Computed values

At the r2SCAN+rVV10 level, CuSe (space group P-3m1) shows a unit cell volume of 158.6 Å³ and a number of atoms in the cell of 8.

At the r2SCAN+rVV10 level, Ba$_{3}$CdU$_{2}$S$_{9}$ (space group P-3m1, No. 164) shows a unit cell volume of 407.2 Å³ and a number of atoms in the cell of 15.

According to r2SCAN, CoPt$_{3}$Ni$_{2}$Si$_{3}$ (space group Imm2, No. 44) has a unit cell volume of 240.8 Å³ and a number of formula units Z of 2.

At the MS-PBEl level, HgCd$_{2}$S$_{2}$Se (space group Imm2, No. 44) shows a unit cell volume (12 atoms) of 327.5 Å³ and a volume per atom of 27.29 Å³.

According to r2SCAN, Rh$_{4}$Zn$_{2}$SnGe (space group P4/mmm, No. 123) has a unit cell volume of 113.5 Å³ and a number of formula units Z of 1.

At the r2SCAN level, Sc6Si2AsSe3 (space group C2/m) shows a unit cell volume of 494.6 Å³ and a number of formula units Z of 2.

At the PBE level, MgZn5O6 (space group P31m) shows a unit cell volume (12 atoms) of 148.4 Å³.

At the r2SCAN level, CuAsF$_{6}$ (space group P-31c, No. 163) shows a unit cell volume of 201.9 Å³ and a number of atoms in the cell of 16.

According to BLYP, HfB$_{2}$O$_{5}$ (space group P2$_{1}$/c, No. 14) has a unit cell volume of 285.1 Å³ and a number of formula units Z of 4.

According to PBEsol, LaYGa$_{2}$O$_{6}$ (space group P4/mmm, No. 123) has a unit cell volume (Z = 1) of 112.2 Å³.

According to r2SCAN+rVV10, rock-salt YTe has a unit cell volume of 231.3 Å³ and a number of formula units Z of 4.

At the PET-OMat-S (machine-learned potential) level, Ru$_{2}$Al$_{3}$ (space group I4/mmm, No. 139) shows a unit cell volume of 138.4 Å³ and a number of atoms in the cell of 10.

According to PET-OMAD-S (machine-learned potential), Li$_{2}$CaSiO$_{4}$ (space group I-42m, No. 121) has a unit cell volume (Z = 2) of 162.5 Å³ and a volume per atom of 10.16 Å³.

At the r2SCAN+rVV10 level, C$_{12}$H$_{28}$O$_{4}$P$_{2}$S$_{4}$ (space group P-1, No. 2) shows a unit cell volume of 500.5 Å³ and a number of formula units Z of 1.

At the PBE level, Tm5DyMn6Si6 (space group Imm2) shows a unit cell volume of 639.0 Å³, a number of atoms in the cell of 36 and a volume per atom of 17.75 Å³.

According to r2SCAN, ordered In$_{0.25}$Ga$_{0.5}$Al$_{0.25}$As (space group C2/m, No. 12) has a unit cell volume (16 atoms) of 319.8 Å³ and a volume per atom of 19.99 Å³.

At the revPBE+D3 level, PrNi$_{5}$ (space group P6/mmm, No. 191) shows a unit cell volume (6 atoms) of 81.78 Å³.

At the HSEsol level, NaCd$_{26}$Se$_{26}$At (space group R3m, No. 160) shows a unit cell volume (hexagonal axes) of 4602 Å³ and a number of atoms in the cell of 162.

At the r2SCANh level, YWN$_{3}$ (space group Pna2$_{1}$, No. 33) shows a unit cell volume (20 atoms) of 239.6 Å³.

According to r2SCAN+U, Pb4Fe2Cr3Sb3O16 (space group Cm) has a unit cell volume of 838.3 Å³ and a number of atoms in the cell of 56.

At the B3LYP level, Mg$_{26}$BeSe$_{27}$ (space group Fm-3m, No. 225) shows a unit cell volume of 4514 Å³, a number of formula units Z of 4 and a volume per atom of 20.90 Å³.

At the r2SCAN+rVV10 level, Ba$_{2}$ScGaS$_{5}$ (space group Cmc2$_{1}$, No. 36) shows a unit cell volume (Z = 4) of 894.6 Å³.

According to LDA, MnZn$_{3}$ (space group Pm-3m, No. 221) has a unit cell volume (4 atoms) of 48.82 Å³.

At the SevenNet-l3i5 (machine-learned potential) level, TaPd (space group P4/mmm, No. 123) shows a unit cell volume (Z = 1) of 32.96 Å³.

According to r2SCAN, HfTa$_{3}$C$_{4}$ (space group Pm-3m, No. 221) has a unit cell volume of 91.12 Å³ and a number of atoms in the cell of 8.

According to SevenNet-l3i5 (machine-learned potential), rock-salt MoN has a unit cell volume of 82.73 Å³, a number of formula units Z of 4 and a volume per atom of 10.34 Å³.

At the PET-OMat-S (machine-learned potential) level, InAl$_{2}$Ga$_{3}$PAs$_{5}$ (space group Cm, No. 8) shows a unit cell volume of 578.9 Å³ and a number of atoms in the cell of 24.

According to r2SCAN, Cd2ZnTe3 (space group Cc) has a unit cell volume (24 atoms) of 788.4 Å³ and a volume per atom of 32.85 Å³.

According to r2SCAN, Y$_{3}$CuSe$_{2}$ (space group C2/m, No. 12) has a unit cell volume (Z = 4) of 572.9 Å³.

According to r2SCAN+rVV10, NaInGeAs (space group R-3m, No. 166) has a unit cell volume (hexagonal axes, Z = 6) of 603.1 Å³.

At the PBEsol level, In2Ga2P2SbAs (space group P2) shows a unit cell volume of 203.0 Å³, a number of formula units Z of 1 and a volume per atom of 25.38 Å³.

At the HSE06 level, Au$_{2}$GeS$_{3}$ (space group Cc, No. 9) shows a unit cell volume of 577.6 Å³, a number of formula units Z of 4 and a volume per atom of 24.07 Å³.